Computed values

r2SCAN predicts that a Nd2Ni2In(001) slab (I41/amd, #141) has an adsorption energy of intact N2 (r²SCAN) of -1.39 eV.